Computed values

According to G₀W₀@HSE06, cubic BePo (F-43m, #216) (start: HSE06) has a minimum direct energy gap Eg from HSE06-based G₀W₀ of 3.37 eV and an excess of the smallest direct quasiparticle bandgap over the fundamental one in one-shot GW from HSE06 of 0.80 eV.